Computed values

We ran r2SCAN on Ag4Zn2F9 in C2/c and found that its energy above hull is 50 meV/atom, its cohesive energy is 3.21 eV/atom, its states at Fermi level is 0.50 per eV per atom, its unenhanced Sommerfeld coefficient is 17.5 mJ/(mol K²) and its density is 5.74 g/cm³.
When PdCo<sub>6</sub>Y<sub>12</sub> in Im-3, #204 is calculated with r2SCAN, the energy above hull is 62 meV/atom, the cohesive energy is 4.42 eV/atom, the states at Fermi level is 0.80 per eV per atom, the unenhanced Sommerfeld coefficient is 36.1 mJ/(mol K²) and the density is 5.68 g/cm³.
We ran a learned potential, harmonic, at constant volume, without any electrons' part, on a structure that the potential relaxed and DFT didn't on Sr7Mg2Cd14SnAs16 in P-3m1 (element: Sn) and found that its harmonic heat capacity at 298 K by a learned potential is 964 J/(mol K).
When MgNbNi2 in Fm-3m is calculated with r2SCAN, the energy above hull is 84 meV/atom, the cohesive energy is 4.48 eV/atom, the states at Fermi level is 0.94 per eV per atom, the unenhanced Sommerfeld coefficient is 8.84 mJ/(mol K²) and the density is 7.02 g/cm³.
We ran PBEsol+DMFT on Co3Ni in I4/mmm (at 2 GPa) and found that its electronic heat capacity coefficient γ is 58.52 mJ/(mol K²).
When Ni<sub>5</sub>PtPdCo<sub>2</sub> in Cm, #8 is calculated with PBEsol+DMFT, the electronic heat capacity coefficient γ is 232.20 mJ/(mol K²).
We ran PBEsol+DMFT on L12 Rh<sub>3</sub>Ti and found that its electronic heat capacity coefficient γ is 9.352 mJ/(mol K²). In the lab, it shows a Sommerfeld coefficient of 11.4 mJ/(mol K²) (low-temperature specific heat).
We ran r2SCAN on Co<sub>3</sub>W in Pmmn, #59 and found that its energy above hull is 105 meV/atom, its cohesive energy is 5.43 eV/atom, its states at Fermi level is 0.68 per eV per atom, its unenhanced Sommerfeld coefficient is 6.36 mJ/(mol K²), its density is 12.9 g/cm³ and its formation energy with spin-orbit coupling is 0.111 eV/atom.
When A-site-ordered perovskite Mn<sub>4</sub>Cu<sub>3</sub>HoO<sub>12</sub> is calculated with r²SCAN+U, the energy above hull is 12 meV/atom, the states at Fermi level is 0.17 per eV per atom, the unenhanced Sommerfeld coefficient is 8.0 mJ/(mol K²), the density is 6.69 g/cm³ and the net moment without 4f moments is 10.00 μB per formula unit.
When AlMgBaGe<sub>2</sub> in I-4m2, #119 is calculated with r2SCAN, the energy above hull is 37 meV/atom, the cohesive energy is 3.51 eV/atom, the states at Fermi level is 0.38 per eV per atom, the unenhanced Sommerfeld coefficient is 4.45 mJ/(mol K²) and the density is 4.62 g/cm³.
When ScCaS<sub>2</sub>F in P4/nmm, #129 is calculated with r2SCAN, the isochoric heat capacity (50 K) is 18.5 J/(mol K), the isochoric heat capacity (100 K) is 59.0 J/(mol K), the isochoric heat capacity (200 K) is 98.5 J/(mol K), the isochoric heat capacity (298 K) is 111.5 J/(mol K), the isochoric heat capacity (600 K) is 121.0 J/(mol K) and the isochoric heat capacity (1000 K) is 123.5 J/(mol K).
When SnAuPd<sub>4</sub> in C2/m, #12 is calculated with r2SCAN, the energy above hull is 42 meV/atom, the cohesive energy is 4.19 eV/atom, the states at Fermi level is 0.42 per eV per atom, the unenhanced Sommerfeld coefficient is 5.88 mJ/(mol K²), the density is 12.76 g/cm³ and the formation energy with spin-orbit coupling is -0.339 eV/atom.
When HgCu<sub>2</sub>SiTe<sub>2</sub>Se<sub>2</sub> in C2, #5 is calculated with r²SCAN+rVV10, the isochoric heat capacity (50 K) is 82.4 J/(mol K), the isochoric heat capacity (100 K) is 139.2 J/(mol K), the isochoric heat capacity (200 K) is 177.6 J/(mol K), the isochoric heat capacity (298 K) is 188.8 J/(mol K), the isochoric heat capacity (600 K) is 196.8 J/(mol K) and the isochoric heat capacity (1000 K) is 198.4 J/(mol K).
When Sc3Se2S2 in C2/m is calculated with r2SCAN, the isochoric heat capacity (50 K) is 33.6 J/(mol K), the isochoric heat capacity (100 K) is 93.8 J/(mol K), the isochoric heat capacity (200 K) is 145.6 J/(mol K), the isochoric heat capacity (298 K) is 160.3 J/(mol K), the isochoric heat capacity (600 K) is 170.8 J/(mol K) and the isochoric heat capacity (1000 K) is 173.6 J/(mol K).
We ran r2SCAN on AlLa<sub>2</sub>N<sub>3</sub> in C2/c, #15 and found that its vibrational entropy (50 K) is 11.4 J/(mol K), its vibrational entropy (100 K) is 38.4 J/(mol K), its vibrational entropy (200 K) is 91.2 J/(mol K), its vibrational entropy (298 K) is 134.4 J/(mol K), its vibrational entropy (600 K) is 226.2 J/(mol K) and its vibrational entropy (1000 K) is 299.4 J/(mol K).
When Ti<sub>2</sub>Mg in I4/mmm, #139 is calculated with r2SCAN, the energy above hull is 32 meV/atom, the cohesive energy is 3.66 eV/atom, the states at Fermi level is 0.48 per eV per atom, the unenhanced Sommerfeld coefficient is 3.39 mJ/(mol K²) and the density is 3.53 g/cm³.